Simulation summary

Q: What does HSE06+D3 give for Sc2Si4O11 (P-1)?
A: The CBM effective mass is 1.18 m0.

Q: What does r2SCAN+rVV10 give for CsRbGeCl4 (I4mm, #107)?
A: The CBM effective mass is 0.34 m0.

Q: What does r2SCAN+D3(BJ)-ATM give for a 2D form of zirconium(IV) selenide (ZrSe2) (R-3m, #166) (N = 3 layers) (remark: doubtful)?
A: The CBM effective mass is 0.39 m0.

Task: estimate the DFT (r2SCAN) result for Ce2HfSe5 (Pnma, #62).
Answer: CBM effective mass 1.20 m0